First-principles data

Formula & Symmetry & System & Functional & Λ$_{median}$ of heat-carrying phonons [nm] & Thermal-conductivity-weighted median phonon group velocity [km s⁻¹] & Median phonon lifetime (heat-carrying modes) [ps] \\
\hline
Mg2PdO4 & Cmmm & at 300 K & r²SCAN & 37 & 4.0 & 8.1 \\
monoclinic ordered Sc$_{0.25}$Ga$_{0.75}$N & Cm, #8 & T/K = 300 & r²SCAN & 160 & 3.6 & 42 \\
tetragonal AgCu$_{2}$TaSe$_{4}$ & P$\bar{4}$2m, #111 & T/K = 600 & r2SCAN+rVV10 & 46 & 1.6 & 25 \\
BaVO2(PO4) & P21/c & at 300 K & r²SCAN & 19 & 2.4 & 7.3 \\
SrCaSn & Pnma & at 300 K & r²SCAN & 25 & 1.9 & 13 \\
monoclinic ordered In$_{0.125}$Al$_{0.875}$N & Cm, #8 & T/K = 600 & r²SCAN & 120 & 4.6 & 29 \\
monoclinic Y$_{4}$OsBr$_{4}$ & C2/c, #15 & T/K = 600 & r2SCAN+rVV10 & 12 & 1.9 & 5.8 \\
hexagonal La$_{3}$CdAlS$_{7}$ & P6$_{3}$, #173 & T/K = 600 & r²SCAN & 23 & 2.4 & 6.8 \\
FeAu3O6 & C2/m & at 300 K & r2SCAN+U & 55 & 2.7 & 19 \\
double perovskite Sr$_{2}$HoNbO$_{6}$ & - & T/K = 300 & r²SCAN & 20 & 2.8 & 6.8 \\
BiIn2S4 & P4/nnc & at 300 K & r2SCAN+rVV10 & 24 & 1.6 & 16 \\
monoclinic CoAs$_{2}$ & P2$_{1}$/c, #14 & T/K = 300 & r²SCAN & 67 & 3.0 & 21 \\
trigonal YInSe$_{3}$ & P3m1, #156 & T/K = 300 & r2SCAN+rVV10 & 41 & 1.7 & 22 \\
MAB phase Mn$_{2}$AlB$_{2}$ & - & T/K = 600 & r²SCAN & 22 & 4.2 & 5.4 \\
rhombohedral CuScTe$_{2}$ & R3m, #160 & T/K = 300 & r2SCAN+rVV10 & 53 & 1.9 & 25 \\
tetragonal Ba$_{2}$HfO$_{2}$S$_{2}$ & I4/mmm, #139 & T/K = 300 & r²SCAN & 8.0 & 2.2 & 4.4 \\
SrIn2S4 & Cccm & at 300 K & r2SCAN+rVV10 & 40 & 2.0 & 17 \\
hexagonal Cs$_{2}$Ni$_{3}$S$_{4}$ & P6$_{3}$/mmc, #194 & T/K = 300 & r2SCAN+rVV10 & 26 & 2.1 & 11 \\
tungstenite (WS$_{2}$) & P6$_{3}$/mmc, #194 & T/K = 600 & r2SCAN+rVV10 & 170 & 2.9 & 33 \\
monoclinic Cu(OH)F & P2$_{1}$/c, #14 & T/K = 300 & r2SCAN+rVV10 & 30 & 2.9 & 8.9 \\
tetragonal Hf(P$_{2}$S$_{6}$)$_{2}$ & I4$_{1}$/a, #88 & T/K = 300 & r²SCAN & 7.0 & 1.6 & 4.1 \\
half-Heusler TiRhSb & - & T/K = 600 & r²SCAN & 49 & 2.7 & 14 \\
tetragonal Ag$_{2}$MnGeTe$_{4}$ & I$\bar{4}$2m, #121 & T/K = 300 & r2SCAN+rVV10 & 17 & 1.4 & 11 \\
triclinic Ca$_{2}$AlTiSi$_{2}$O$_{9}$F & P1, #1 & T/K = 300 & r²SCAN & 8.0 & 3.7 & 2.0 \\